Al2 Cl8 Hg7 [P-1] by r2SCAN+D4 -> unit cell volume (Z = 1) 469.4 Å³, volume per atom 27.61 Å³
B1 Li3 O3 [P21/c] by r2SCAN -> cell volume V 240.5 Å³, number of atoms in the cell 28, volume per atom 8.590 Å³
RhAg [Pm-3m] by rVV10 -> unit-cell volume 33.03 Å³, number of atoms in the cell 2, volume per atom 16.52 Å³
Pb1 Sn1 Te2 [P4/mmm] by r2SCAN+rVV10 -> cell volume V 132.0 Å³, number of atoms in the cell 4
Sr4Ir4AlSnSi2 [I4mm] by mBEEF -> unit-cell volume (24 atoms) 590.9 Å³
As1 Bi1 [R3m] by PBEsol -> cell volume (hexagonal axes) 163.2 Å³, number of atoms in the cell 6
epsilon-CoSi by GFN1-xTB (tight binding) -> unit cell volume (Z = 4) 91.97 Å³, volume per atom 11.50 Å³
C1 Sn1 Ta1 Zr1 [P-3m1] by PBEsol -> unit cell volume 131.5 Å³, number of formula units Z 2